Calculated properties

At the DFT-r2SCAN level, Au$_{7}$CuCa$_{2}$ in P$\bar{4}$m2 shows a modulus of the copper nuclear quadrupole coupling e²Qq/h of 12.7 MHz and a highest nuclear quadrupole resonance frequency of copper of 6.33 MHz. At the r2SCAN+rVV10 with HSE06 band edges level, a silicon-on-phosphorus substitution in InP (in the growth limit that most favours this defect) shows a defect formation enthalpy with the Fermi energy at midgap of 1.07 eV. According to r2SCAN+rVV10, ordered Sr$_{0.5}$Ca$_{0.5}$Se in R$\bar{3}$m (at a temperature of 600 K) has a median mean free path of heat carriers of 14 nm, a v$_{median}$ of heat-carrying phonons of 2.2 km/s and a median τ$_{ph}$ (heat carriers) of 6.0 ps. According to DFT-r2SCAN, HgAl2S4 in Fd-3m has a high-frequency dielectric constant of 6.76, an ionic dielectric constant of 6.63, a refractive index n of 2.60, a birefringence magnitude of 0.000, a reflectance R (hν < E$_{g}$) of 0.198 and an electronic dipole polarizability of 21.6 Å³ per formula unit. According to r2SCAN with HSE06 band edges, a missing cesium atom in Mg$_{3}$Cs$_{4}$H$_{10}$ in Cmce (8f site at (0, 0.05, 0.36), in equilibrium with the host's decomposition products) has an energy of formation for net charge +1 with the electron chemical potential at the VBM of 0.46 eV and an energy of formation for net charge -1 with the electron chemical potential at the VBM of 4.25 eV. At the r2SCAN+rVV10 level, the (100) surface of Bi$_{3}$O$_{2}$Se$_{3}$ in I4/mmm (terminated by Bi$_{3}$O$_{2}$Se$_{3}$ over Bi$_{3}$O$_{2}$Se$_{3}$) shows an E$_{vac}$ − E$_{F}$ of 4.45 eV. At the DFT-PBEsol level, CaZnCu in P4/nmm shows a DOS near E$_{F}$ (about ±0.2 eV) of 0.487 states/eV per atom, an unscreened plasma energy averaged over polarisation directions of 5.572 eV, an ab-plane unscreened plasma frequency of 6.318 eV, a Drude plasma frequency for light polarized along c of 3.646 eV, a bulk resistivity × MFP, directional mean of 11.33 10⁻¹⁶ Ω m² and a basal-plane resistivity scaling figure of merit (ρ$_{0λ}$) of 9.096 10⁻¹⁶ Ω m². According to DFT-r2SCAN, Ag$_{2}$ZnC$_{2}$O$_{6}$ in C2/m has an energy above hull (E$_{hull}$) of 73 meV atom⁻¹, an atomization energy per atom of 4.70 eV/atom and a theoretical density of 5.44 g/cc. At the DFT-r2SCAN level, double perovskite RuYSr$_{2}$O$_{6}$ shows a theoretical density of 5.60 g/cc, an energy above the convex hull of competing phases of -25 meV atom⁻¹ and an atomization energy per atom of 5.84 eV/atom. At the r2SCAN+rVV10 level, Ni$_{2}$Sb$_{2}$Se$_{5}$ in C2/m shows a volume per atom of 22.2 Å³ per atom. At the r2SCAN shifted to the HSE06 gap level, hexagonal perovskite MgRbH$_{3}$ shows a long-wavelength refractive index of 1.79, a high-frequency dielectric constant of 3.19, a refractive index at 589 nm of 1.83, an optical anisotropy Δn in the long-wavelength limit of 0.002, a 589 nm birefringence of 0.003 and an Abbe number of 25. At the DFT-r2SCAN level, In$_{5}$Pd$_{7}$ in C2/m shows an avg. Bader charge (Pd) of -0.49 e and an avg. Bader charge (In) of 0.68 e.